Calculated properties

r²SCAN+rVV10 shifted to the HSE06 gap predicts that TcCl₄ in #61 has a static refractive index n(0) of 2.16, an electronic dielectric constant of 4.68, a n(589 nm) of 2.30, an optical anisotropy Δn in the long-wavelength limit of 0.031, a birefringence Δn at 589 nm of 0.035 and an E_onset (direct absorption, α = 1/μm) of 2.73 eV.
r²SCAN shifted to the HSE06 gap predicts that LuCuOS in P4/nmm has a static refractive index n(0) of 2.52, an electronic dielectric constant of 6.34, a n(589 nm) of 2.66, an optical anisotropy Δn in the long-wavelength limit of 0.095, a birefringence Δn at 589 nm of 0.139 and an E_onset (direct absorption, α = 1/μm) of 2.57 eV.
r²SCAN+U shifted to the HSE06 gap predicts that AmGe₂VO₇ in #5 has a static refractive index n(0) of 1.90, an electronic dielectric constant of 3.61, a n(589 nm) of 1.95, an optical anisotropy Δn in the long-wavelength limit of 0.084, a birefringence Δn at 589 nm of 0.109 and an Abbe number of 17.
r²SCAN shifted to the HSE06 gap gives Na₂CaF₄ in #141 a static refractive index n(0) of 1.39, an electronic dielectric constant of 1.93, a n(589 nm) of 1.40, an optical anisotropy Δn in the long-wavelength limit of 0.010, a birefringence Δn at 589 nm of 0.010 and an Abbe number of 100.